Simulation summary

Task: estimate the r²SCAN+rVV10 result for LuOCl (space group R3̄m).
Answer: distance to the next valence band 0.27 eV

Task: estimate the r²SCAN+U result for YFe₂CmO₆ (space group Pmc2₁).
Answer: electrons per atom (filled shells, Cm 5f) 7.1, band centre from the valence band top (filled shells, Cm 5f) -0.77 eV, electrons per atom (filled shells, O 2p) 5.0 and band centre from the valence band top (filled shells, O 2p) -2.66 eV